Simulation summary

| formula | symmetry | system | method | remark | result | lab value |
|---|---|---|---|---|---|---|
| Ni2NbGe2 | I4/mmm | - | DFT-r2SCAN | - | volumetric mass density 8.511 g/cm^3; average nearest-neighbor distance 2.405 Å; a-axis length 3.669 Å; c-axis lattice parameter 10.30 Å; average of the 4 shortest interatomic distances from the Ni site 2.291 Å | - |
| Au3SbSe4 | C2/c | - | r2SCAN+rVV10 | - | volumetric mass density 8.64 g/cm^3; energy above the convex hull of competing phases 34 meV per atom; cohesive energy 3.24 eV atom⁻¹ | - |
| ordered NbW0.25Mo0.75 | I4/mmm | I4/mmm order with 50% unlike pairs | DFT-r2SCAN | - | volumetric mass density 10.47 g/cm^3; average nearest-neighbor distance 2.786 Å; a-axis length 4.553 Å; c-axis lattice parameter 25.80 Å | - |
| HfTi3O5 | P-1 | - | r2SCAN+U | - | volumetric mass density 6.40 g/cm^3; energy above the convex hull of competing phases 147 meV per atom | - |
| CaMgZn2O2S2 | P3m1 | 2 + 2 superlattice | DFT-HSE06 | - | volumetric mass density 3.731 g/cm^3; average nearest-neighbor distance 2.093 Å; a-axis length 3.620 Å; c-axis lattice parameter 22.84 Å; mean interatomic distance between calcium and its 3 nearest neighbouring atoms 2.237 Å; mean interatomic distance between magnesium and its 3 nearest neighbouring atoms 2.168 Å | - |
| ζ-Fe2N-type W2C | - | - | DFT-PBEsol | - | volumetric mass density 17.09 g/cm^3; energy above the convex hull of competing phases 66 meV per atom; DOS at E_F 0.47 per eV per atom | W2C (hexagonal): density 17.34 g/cm³ (theoretical) |
| TaNbV2C2 | P3m1 | - | DFT-r2SCAN | - | volumetric mass density 8.903 g/cm^3; average nearest-neighbor distance 2.090 Å; a-axis length 3.014 Å; c-axis lattice parameter 9.480 Å; average of the 3 shortest interatomic distances from the V site 2.045 Å | - |
| Co3Pt7Ga2 | Immm | - | DFT-r2SCAN | - | volumetric mass density 16.46 g/cm^3; energy above the convex hull of competing phases 23 meV per atom; cohesive energy 5.28 eV atom⁻¹; DOS at E_F 0.58 per eV per atom | - |
| Hg3Zn3S2Te4 | P3m1 | - | DFT-r2SCAN | - | volumetric mass density 6.594 g/cm^3; average nearest-neighbor distance 2.585 Å; a-axis length 4.312 Å; c-axis lattice parameter 21.46 Å; average of the 4 shortest interatomic distances from the Hg site 2.725 Å | - |
| LiCuFeAlO4 | P3m1 | - | r2SCAN+U | - | volumetric mass density 4.70 g/cm^3; energy above the convex hull of competing phases 35 meV per atom | - |
| BaNi2SiO6 | P21/m | - | r2SCAN+U | - | volumetric mass density 4.82 g/cm^3; energy above the convex hull of competing phases 58 meV per atom | - |
| Cs7Mo3O13 | P-1 | - | r2SCAN+U | - | volumetric mass density 4.27 g/cm^3; energy above the convex hull of competing phases 34 meV per atom | - |
| FeNbSe3 | P-31c | - | r2SCAN+rVV10 | - | volumetric mass density 6.33 g/cm^3; energy above the convex hull of competing phases 114 meV per atom; cohesive energy 4.61 eV atom⁻¹; DOS at E_F 0.49 per eV per atom | - |
| L12 Mg3Sn | - | - | DFT-r2SCAN | - | volumetric mass density 3.60 g/cm^3; energy above the convex hull of competing phases 51 meV per atom; cohesive energy 2.24 eV atom⁻¹; DOS at E_F 0.34 per eV per atom | - |
| amorphous 56.2Nb2O5-21.9GeO2-21.9ZrO2 (mol%) | - | - | r2SCAN+rVV10 | a learned potential made the glass | gravimetric density 4.349 g/cm^3; E 72.816 GPa; average cation coordination number 5.472; bond length averaged over all bonds 1.957 Å; formation energy relative to the pure elements -2.792 eV atom⁻¹ | - |
| Ge5O(AsO4)6 | R-3 | - | r2SCAN+rVV10 | - | volumetric mass density 4.03 g/cm^3; energy above the convex hull of competing phases 29 meV per atom; cohesive energy 4.56 eV atom⁻¹ | - |